Calculated properties

monoclinic PdAg2Ga8 (space group #12) by DFT (r2SCAN) → bare Drude plasma energy 5.94 eV, unscreened plasma energy (minimum over polarisation directions) 4.98 eV, energy of the lowest-lying plasmon 13.68 eV, LSPR quality factor −ε′/ε″ (λ = 633 nm) 0.71, solar energy absorption of an opaque layer 24 %, visible light transmittance of a 10 nm film 12 %
tetragonal PbScO2F (space group #99) by r2SCAN shifted to the HSE06 gap → long-wavelength refractive index 2.10, electronic contribution to the dielectric constant 4.43, index of refraction at 589 nm 2.17, long-wavelength birefringence 0.133, Δn at 589 nm 0.137, constringence 23
Rb3LaAc2O6 (space group C2/m) by DFT (r2SCAN) → La–O nearest-neighbor distance 2.48 angstrom, Ac–O nearest-neighbor distance 2.55 angstrom, Rb–O nearest-neighbor distance 2.99 angstrom
Hf2V3Fe (space group P63/mmc) by DFT (r2SCAN) → magnitude of the V spin magnetic moment with spin-orbit coupling 0.63 μ_B, magnitude of the Fe spin magnetic moment with spin-orbit coupling 1.75 μ_B
tetragonal Sr2LaCoMnO7 (space group #107), neutral V_O defect (next to 1 Co), 48 atoms per supercell, pure elements as reference by DFT (r2SCAN) → ΔE_f 3.28 eV
rhombohedral Pd3Zn2Al2 (space group #166) by DFT (r2SCAN) → bare Drude plasma energy 6.43 eV, unscreened plasma energy (minimum over polarisation directions) 5.64 eV, energy of the lowest-lying plasmon 16.68 eV, LSPR quality factor −ε′/ε″ (λ = 633 nm) 1.4, solar energy absorption of an opaque layer 28 %, visible light transmittance of a 10 nm film 38 %
cubic iridium(III) fluoride (space group #227) by r2SCAN shifted to the HSE06 gap → absorption threshold for vertical transitions at α = 10 μm⁻¹ 4.19 eV, absorption coefficient at 589 nm from direct transitions 0.00 per μm, ideal solar cell efficiency η (thickness L = 0.5 μm, direct absorption) 0.9 %
hexagonal Na3Nb3MoTe8 (space group #194) by r2SCAN+rVV10 → cell volume per atom 26.0 A^3/atom